## SnMgLi2Te4 (space group Pmn21)
r2SCAN+rVV10 results
unit-cell volume: 521.4 Å³
number of atoms in the cell: 16

## Nb3GeO8 (space group P4/mmm)
PBE+U results
unit-cell volume: 128.2 Å³
number of formula units Z: 1

## Zr3Sc (space group Imm2)
r²SCAN results
unit-cell volume (8 atoms): 189.0 Å³

## Au2RbPTe4 (space group I222)
r²SCAN results
unit-cell volume (16 atoms): 571.5 Å³
volume per atom: 35.72 Å³

## Y3Ni2C4I (space group Amm2)
r²SCAN results
unit-cell volume: 315.6 Å³
number of atoms in the cell: 20
volume per atom: 15.78 Å³

## CuPd2F6 (space group C2/m)
r²SCAN results
unit-cell volume (Z = 4): 463.3 Å³

## RbLi2InCl6 (space group R-3)
GGA-PBEsol results
unit-cell volume (hexagonal axes, 30 atoms): 818.8 Å³
volume per atom: 27.29 Å³

## Zn2GeS4 (space group I-4)
HSE06 results
unit-cell volume (14 atoms): 294.0 Å³

## CoNiSi4 (space group P4/mmm)
PET-MAD-S 1.6 (machine-learned potential) results
unit-cell volume: 75.86 Å³
number of atoms in the cell: 6

## Zr3Pb2B4 (space group P-3m1)
r2SCAN+rVV10 results
unit-cell volume (Z = 1): 137.6 Å³

## GaMgAt5 (space group P-1)
r2SCAN+rVV10 results
unit-cell volume (42 atoms): 1712 Å³

## Ni8Pd6Cu (space group P-1)
r²SCAN results
unit-cell volume (Z = 1): 188.2 Å³